{"compound": "Au3Tm", "space_group": "Pmma", "method": "DFT-PBE", "volume of the conventional unit cell [Å³]": 314.9, "number of formula units Z": 4}